Calculated properties

| Compound | Symmetry | Method | Mean distance from Zn to its 4 nearest neighbours [Å] |
|---|---|---|---|
| MgS2Se2Zn3 | No. 6 | r2SCAN | 2.408 |